At the DFT (r2SCAN) level, triclinic Fe2V13 (P-1, no. 2) shows a field gradient Vzz (Fe) of 1.71 ×10²¹ V/m² and a field gradient's asymmetry (Fe) of 0.51.

At the r²SCAN+rVV10 level, C16H17N (P21) shows a field gradient Vzz (N) of -8.09 ×10²¹ V/m², a field gradient's asymmetry (N) of 0.77, a quadrupole coupling size (N) of 4.00 MHz and a highest NQR line (N) of 3.76 MHz.

At the r²SCAN+rVV10 level, monoclinic YTmRb2Te4 (P2/m, no. 10) shows a field gradient Vzz (Y) of 0.30 ×10²¹ V/m² and a field gradient's asymmetry (Y) of 0.80.

At the DFT (r2SCAN) level, Rb2BaMgF6 (P21/c) shows a field gradient Vzz (Rb) of -2.28 ×10²¹ V/m², a field gradient's asymmetry (Rb) of 0.67, a quadrupole coupling size (Rb) of 7.35 MHz, a highest NQR line (Rb) of 3.94 MHz, a field gradient Vzz (Ba) of -2.53 ×10²¹ V/m² and a field gradient's asymmetry (Ba) of 0.73.

At the DFT (r2SCAN) level, tetragonal Cd2LaNaO4 (I4/mmm, no. 139) shows a field gradient Vzz (Na) of 0.017 ×10²¹ V/m², a field gradient's asymmetry (Na) of 0.00, a quadrupole coupling size (Na) of 0.042 MHz, a highest NQR line (Na) of 0.021 MHz, a field gradient Vzz (La) of 3.89 ×10²¹ V/m² and a field gradient's asymmetry (La) of 0.00.

According to DFT (r2SCAN), FeRu3Ir4 (C2/m) has a field gradient Vzz (Fe) of -0.85 ×10²¹ V/m².

At the DFT (r2SCAN) level, trigonal Ga2Cu2MgSr (P-3m1, no. 164) shows a field gradient Vzz (Sr) of -3.37 ×10²¹ V/m², a field gradient's asymmetry (Sr) of 0.00, a quadrupole coupling size (Sr) of 24.9 MHz, a highest NQR line (Sr) of 4.14 MHz, a field gradient Vzz (Mg) of 0.97 ×10²¹ V/m² and a field gradient's asymmetry (Mg) of 0.00.

At the DFT (r2SCAN) level, hexagonal Ni2La2SbAs (P-6m2, no. 187) shows a field gradient Vzz (La) of -2.90 ×10²¹ V/m², a field gradient's asymmetry (La) of 0.00, a quadrupole coupling size (La) of 14.4 MHz, a highest NQR line (La) of 3.09 MHz, a field gradient Vzz (Sb) of -0.81 ×10²¹ V/m² and a field gradient's asymmetry (Sb) of 0.00.

At the DFT (r2SCAN) level, tetragonal Ga2MgGeN4 (I-42m, no. 121) shows a field gradient Vzz (N) of -4.44 ×10²¹ V/m², a field gradient's asymmetry (N) of 0.40, a quadrupole coupling size (N) of 2.20 MHz and a highest NQR line (N) of 1.87 MHz.

According to r²SCAN+rVV10, monoclinic Cr3CoTe8 (C2/m, no. 12) has a field gradient Vzz (Co) of 0.73 ×10²¹ V/m², a field gradient's asymmetry (Co) of 0.15, a quadrupole coupling size (Co) of 7.40 MHz and a highest NQR line (Co) of 1.58 MHz.

At the r²SCAN+rVV10 level, CaFeP (P4/nmm) shows a field gradient Vzz (P) of 2.69 ×10²¹ V/m² and a field gradient's asymmetry (P) of 0.00.

At the r²SCAN+U level, orthorhombic Co2Pb2RbF11 (Imm2, no. 44) shows a field gradient Vzz (Rb) of -3.96 ×10²¹ V/m², a field gradient's asymmetry (Rb) of 0.07, a quadrupole coupling size (Rb) of 12.8 MHz, a highest NQR line (Rb) of 6.40 MHz, a field gradient Vzz (Pb) of -5.17 ×10²¹ V/m² and a field gradient's asymmetry (Pb) of 0.72.

At the DFT (r2SCAN) level, rhombohedral HfNa2Te3O12 (R-3m, no. 166) shows a field gradient Vzz (Na) of 0.62 ×10²¹ V/m², a field gradient's asymmetry (Na) of 0.00, a quadrupole coupling size (Na) of 1.56 MHz, a highest NQR line (Na) of 0.778 MHz, a field gradient Vzz (Hf) of -8.79 ×10²¹ V/m² and a field gradient's asymmetry (Hf) of 0.00.

At the DFT (r2SCAN) level, tetragonal CoFe6Ge (P4/mmm, no. 123) shows a field gradient Vzz (Co) of -0.98 ×10²¹ V/m², a field gradient's asymmetry (Co) of 0.00, a quadrupole coupling size (Co) of 9.92 MHz, a highest NQR line (Co) of 2.13 MHz, a field gradient Vzz (Ge) of 0.68 ×10²¹ V/m² and a field gradient's asymmetry (Ge) of 0.00.

At the DFT (r2SCAN) level, rhombohedral Cs3B12H12Br (R-3m, no. 166) shows a field gradient Vzz (Cs) of -5.49 ×10²¹ V/m², a field gradient's asymmetry (Cs) of 0.16, a quadrupole coupling size (Cs) of 0.455 MHz, a highest NQR line (Cs) of 0.097 MHz, a field gradient Vzz (Br) of -0.77 ×10²¹ V/m² and a field gradient's asymmetry (Br) of 0.00.

At the DFT (r2SCAN) level, monoclinic InAg3 (C2/m, no. 12) shows a field gradient Vzz (In) of 2.50 ×10²¹ V/m², a field gradient's asymmetry (In) of 0.13, a quadrupole coupling size (In) of 46.6 MHz and a highest NQR line (In) of 7.75 MHz.

At the DFT (r2SCAN) level, tetragonal AuNiNb2 (P4/mmm, no. 123) shows a field gradient Vzz (Nb) of -1.73 ×10²¹ V/m², a quadrupole coupling size (Nb) of 13.4 MHz, a highest NQR line (Nb) of 2.17 MHz, a field gradient Vzz (Ni) of -2.90 ×10²¹ V/m² and a field gradient's asymmetry (Ni) of 0.00.

According to r²SCAN+rVV10, orthorhombic ThCaBr6 (Pmma, no. 51) has a field gradient Vzz (Ca) of -1.26 ×10²¹ V/m², a field gradient's asymmetry (Ca) of 0.29, a quadrupole coupling size (Ca) of 1.24 MHz, a highest NQR line (Ca) of 0.264 MHz, a field gradient Vzz (Th) of 19.7 ×10²¹ V/m² and a field gradient's asymmetry (Th) of 0.37.

At the r²SCAN+rVV10 level, rhombohedral MnBi3Se6 (R3, no. 146) shows a field gradient Vzz (Mn) of 0.04 ×10²¹ V/m².

At the DFT (r2SCAN) level, orthorhombic ScGe (Cmcm, no. 63) shows a field gradient Vzz (Ge) of -9.97 ×10²¹ V/m², a field gradient's asymmetry (Ge) of 0.29, a quadrupole coupling size (Ge) of 47.3 MHz and a highest NQR line (Ge) of 7.82 MHz.

According to r²SCAN+rVV10, trigonal Fr6OTe2 (P-3m1, no. 164) has a field gradient Vzz (Te) of -0.80 ×10²¹ V/m² and a field gradient's asymmetry (Te) of 0.00.

According to DFT (r2SCAN), orthorhombic RhNbSi (Pnma, no. 62) has a field gradient Vzz (Nb) of -4.82 ×10²¹ V/m², a field gradient's asymmetry (Nb) of 0.25, a quadrupole coupling size (Nb) of 37.3 MHz, a highest NQR line (Nb) of 6.19 MHz, a field gradient Vzz (Rh) of 1.39 ×10²¹ V/m² and a field gradient's asymmetry (Rh) of 0.16.

According to r²SCAN+U+rVV10, Ti2ICl5 (Amm2) has a field gradient Vzz (Ti) of -9.43 ×10²¹ V/m², a field gradient's asymmetry (Ti) of 0.12, a quadrupole coupling size (Ti) of 56.3 MHz, a highest NQR line (Ti) of 12.1 MHz, a field gradient Vzz (I) of -25.2 ×10²¹ V/m² and a field gradient's asymmetry (I) of 0.78.

At the DFT (r2SCAN) level, orthorhombic In2Ag3Ba3 (Cmcm, no. 63) shows a field gradient Vzz (In) of -5.92 ×10²¹ V/m², a field gradient's asymmetry (In) of 0.98, a quadrupole coupling size (In) of 111 MHz and a highest NQR line (In) of 16.9 MHz.

At the DFT (r2SCAN) level, tetragonal GaRh4Ca2As3 (P-4m2, no. 115) shows a field gradient Vzz (Ca) of 0.86 ×10²¹ V/m², a field gradient's asymmetry (Ca) of 0.79, a quadrupole coupling size (Ca) of 0.844 MHz, a highest NQR line (Ca) of 0.169 MHz, a field gradient Vzz (Ga) of -5.22 ×10²¹ V/m² and a field gradient's asymmetry (Ga) of 0.00.

At the DFT (r2SCAN) level, tetragonal CuFe3Hf4 (P4/mmm, no. 123) shows a field gradient Vzz (Cu) of -2.11 ×10²¹ V/m², a field gradient's asymmetry (Cu) of 0.00, a quadrupole coupling size (Cu) of 11.3 MHz and a highest NQR line (Cu) of 5.63 MHz.

At the r²SCAN+rVV10 level, RbLaMgBr6 (P-31c) shows a field gradient Vzz (Rb) of -0.49 ×10²¹ V/m², a field gradient's asymmetry (Rb) of 0.00, a quadrupole coupling size (Rb) of 1.59 MHz, a highest NQR line (Rb) of 0.795 MHz, a field gradient Vzz (La) of 3.30 ×10²¹ V/m² and a field gradient's asymmetry (La) of 0.00.

At the DFT (r2SCAN) level, Zr3Ru4Sb (R-3m) shows a field gradient Vzz (Sb) of -0.41 ×10²¹ V/m², a field gradient's asymmetry (Sb) of 0.00, a quadrupole coupling size (Sb) of 5.39 MHz and a highest NQR line (Sb) of 1.62 MHz.

At the DFT (r2SCAN) level, monoclinic RaAu2S4O16 (C2/m, no. 12) shows a field gradient Vzz (Ra) of -9.79 ×10²¹ V/m², a field gradient's asymmetry (Ra) of 0.43, a field gradient Vzz (S) of -4.84 ×10²¹ V/m², a field gradient's asymmetry (S) of 0.77, a quadrupole coupling size (S) of 8.12 MHz and a highest NQR line (S) of 4.45 MHz.

According to DFT (r2SCAN), tetragonal Al5Ni4Nb (P4/mmm, no. 123) has a field gradient Vzz (Nb) of 5.85 ×10²¹ V/m², a field gradient's asymmetry (Nb) of 0.00, a quadrupole coupling size (Nb) of 45.3 MHz and a highest NQR line (Nb) of 7.54 MHz.

At the DFT (r2SCAN) level, tetragonal RhNiLaSi2 (I-4m2, no. 119) shows a field gradient Vzz (La) of -3.06 ×10²¹ V/m², a field gradient's asymmetry (La) of 0.00, a quadrupole coupling size (La) of 15.2 MHz, a highest NQR line (La) of 3.26 MHz, a field gradient Vzz (Ni) of -3.51 ×10²¹ V/m² and a field gradient's asymmetry (Ni) of 0.00.

According to DFT (r2SCAN), tetragonal Ir4Ca2GeAs3 (P-4m2, no. 115) has a field gradient Vzz (Ca) of 0.80 ×10²¹ V/m², a field gradient's asymmetry (Ca) of 0.66, a quadrupole coupling size (Ca) of 0.794 MHz, a highest NQR line (Ca) of 0.162 MHz, a field gradient Vzz (Ge) of -7.80 ×10²¹ V/m² and a field gradient's asymmetry (Ge) of 0.00.